Calculated properties

ZrHgSnTe (P4/nmm)
functional: r²SCAN
bulk modulus: 50 GPa

hafnium digermanide (#63)
functional: r²SCAN
bulk modulus: 122 GPa